Computed values

Q: What does r²SCAN+rVV10 give for SrCaBi (P4/nmm)?
A: The wavelength (dip in reflectance) is 550 nm and the reflectance (dip in reflectance) is 30 %.